Compound	Symmetry	Theory	Result
tetragonal Zn₃Ba₄	I4/mmm, no. 139	r2SCAN+rVV10	energy above hull 93 meV/atom; cohesive energy 2.07 eV/atom; states at Fermi level 0.66 per eV per atom; unenhanced Sommerfeld coefficient 10.92 mJ/(mol K²); density 4.57 g/cm³
monoclinic ordered Hf₀.₅Ti₁.₅N	C2/m, no. 12	r²SCAN	energy above hull 110 meV/atom; cohesive energy 6.32 eV/atom; states at Fermi level 0.66 per eV per atom; unenhanced Sommerfeld coefficient 4.65 mJ/(mol K²); density 7.34 g/cm³; formation energy with spin-orbit coupling -1.324 eV/atom
half-Heusler PtTiGe	-	r²SCAN	vibrational entropy (50 K) 7.2 J/(mol K); vibrational entropy (100 K) 27.0 J/(mol K); vibrational entropy (200 K) 64.5 J/(mol K); vibrational entropy (298 K) 90.9 J/(mol K); vibrational entropy (600 K) 141.0 J/(mol K); vibrational entropy (1000 K) 178.8 J/(mol K)
hexagonal lithium vanadium oxyfluoride (Li2VO2F)	P6₃/mmc, no. 194	harmonic phonons (r2SCAN+U, with PBEsol+U's Born charges)	harmonic heat capacity at 298 K by r2SCAN+U 109.8 J/(mol K); harmonic heat capacity per volume at 298 K by r2SCAN+U 3.75 MJ/(m³·K)
cubic Pb₃SrS₄	Pm3̄m, no. 221	LDA	mean linear thermal expansion coefficient at 300 K 17.09 10⁻⁶/K; mean Grüneisen parameter at 300 K 2.084; heat capacity at constant pressure at 300 K 197.92 J/(mol K); entropy at 298.15 K 331.20 J/(mol K)
rhombohedral Ga₂CuPt₄Y	R3̄m, no. 166	r²SCAN	energy above hull 84 meV/atom; cohesive energy 5.32 eV/atom; states at Fermi level 0.35 per eV per atom; unenhanced Sommerfeld coefficient 6.56 mJ/(mol K²); density 13.4 g/cm³; formation energy with spin-orbit coupling -0.735 eV/atom
tetragonal RhFe₆V	P4/mmm, no. 123	r²SCAN	energy above hull 23 meV/atom; cohesive energy 4.88 eV/atom; states at Fermi level 0.40 per eV per atom; unenhanced Sommerfeld coefficient 7.44 mJ/(mol K²); density 8.21 g/cm³
orthorhombic InFeMgO₄	Imma, no. 74	r2SCAN+U	vibrational entropy (50 K) 4.9 J/(mol K); vibrational entropy (100 K) 23.8 J/(mol K); vibrational entropy (200 K) 74.9 J/(mol K); vibrational entropy (298 K) 123.2 J/(mol K); vibrational entropy (600 K) 228.2 J/(mol K); vibrational entropy (1000 K) 313.6 J/(mol K)